First-principles data

r²SCAN run on orthorhombic ordered Sr0.5Ca1.5NiIrO6 (space group Pnn2, orthorhombic) finished: E_FM − E_min (minimum over collinear and non-collinear orders) = 53 meV per magnetic atom